r2SCAN+U predicts that strontium iron tin oxide (Sr2FeSnO6) in P4/mmm has a CIELAB lightness L* of 48, an a* of 7, a CIE b* of -9 and a C*_ab of 11.